Simulation summary

Ga2Al3PAs4 (Imm2) by WC => enthalpy of formation -0.43 eV/atom